Simulation summary

GGA-PBE gives YSc2AlN4 [P2/m, No. 10] a volume of the unit cell of 93.89 Å³, a number of atoms in the cell of 8 and a volume per atom of 11.74 Å³. r2SCAN meta-GGA predicts that Ti3VIn2C2 [P3m1] has a volume of the unit cell of 116.6 Å³, a number of atoms in the cell of 8 and a volume per atom of 14.58 Å³. GGA-PBEsol gives PdTl [P6/mmm, No. 191] a volume of the unit cell (6 atoms) of 126.4 Å³. GGA-PBEsol predicts that SrCa2As2 [P-3m1, No. 164] has a volume of the unit cell of 148.3 Å³, a number of atoms in the cell of 5 and a volume per atom of 29.66 Å³. PET-OMat-S (machine-learned potential) predicts that Nb4Ni3PtSi8 [I-42m, No. 121] has a volume of the unit cell of 460.1 Å³ and a number of formula units Z of 2. r2SCAN meta-GGA predicts that Mg3Ni20Si6 [Fm-3m] has a volume of the unit cell of 1373 Å³ and a number of formula units Z of 4. HSE06+D3(BJ) gives C2N2O6S2 [C2/c, No. 15] a volume of the unit cell of 629.1 Å³, a number of atoms in the cell of 48 and a volume per atom of 13.11 Å³. optB88-vdW predicts that Li2Pt [P6_3/mmc, No. 194] has a volume of the unit cell of 82.43 Å³ and a number of formula units Z of 2. r2SCAN meta-GGA predicts that Cs2ZnTiTe4 [Fddd, No. 70] has a volume of the unit cell (Z = 8) of 2651 Å³. SevenNet-0 (machine-learned potential) predicts that Ta3Ga [Pm-3n] has a volume of the unit cell of 139.8 Å³ and a number of atoms in the cell of 8. r2SCAN meta-GGA predicts that Sc3Co4Cu [R-3m, No. 166] has a volume of the unit cell (hexagonal axes, 24 atoms) of 330.2 Å³. MACE-MPA-0 (a learned potential that was trained on PBE), at its own relaxed structure and not DFT's gives L21 Co2TiAl a volume of the unit cell of 198.1 Å³, a number of formula units Z of 4 and a volume per atom of 12.38 Å³. PET-OMat-S (machine-learned potential) predicts that LaRh2Ga2 [P4/nmm, No. 129] has a volume of the unit cell of 192.5 Å³ and a number of formula units Z of 2. PET-OMAD-S (machine-learned potential) gives Ga2NP [P3m1, No. 156] a volume of the unit cell of 61.97 Å³ and a number of atoms in the cell of 4. GGA-PBE gives UB [C2/m, No. 12] a volume of the unit cell (Z = 4) of 106.2 Å³. PET-MAD-S 1.6 (machine-learned potential) gives Hf2ZrCN2 [Pm, No. 6] a volume of the unit cell of 145.5 Å³ and a number of formula units Z of 2. r2SCAN+SOC gives V4Pt [R-3m, No. 166] a volume of the unit cell (hexagonal axes) of 201.8 Å³, a number of formula units Z of 3 and a volume per atom of 13.46 Å³. r2SCAN+U gives KFeO2 [Pna21] a volume of the unit cell of 257.4 Å³ and a number of atoms in the cell of 16. SevenNet-l3i5 (machine-learned potential) gives PdN2 [I41/amd] a volume of the unit cell of 159.3 Å³, a number of formula units Z of 4 and a volume per atom of 13.28 Å³. PET-OMat-S (machine-learned potential) gives Ca2La4Hf2ON [I4/mmm, No. 139] a volume of the unit cell of 507.8 Å³, a number of formula units Z of 2 and a volume per atom of 25.39 Å³. r2SCAN meta-GGA gives TaCuAu [P-6m2, No. 187] a volume of the unit cell (Z = 1) of 46.05 Å³. GGA-PBEsol gives CaAl2ZrO6 [P4/mmm, No. 123] a volume of the unit cell (Z = 1) of 97.85 Å³ and a volume per atom of 9.785 Å³. r2SCAN+D3(BJ) predicts that HgGaCl4 [P-1, No. 2] has a volume of the unit cell (12 atoms) of 321.4 Å³ and a volume per atom of 26.78 Å³. r2SCAN meta-GGA predicts that Ba3Hf2O7 [I4/mmm] has a volume of the unit cell of 377.0 Å³, a number of formula units Z of 2 and a volume per atom of 15.71 Å³.